Computed values

Ag1 Ba1 Na1 S4 Sn1 (No. 82) / rev-vdW-DF2 / volume 25.9 Å³/atom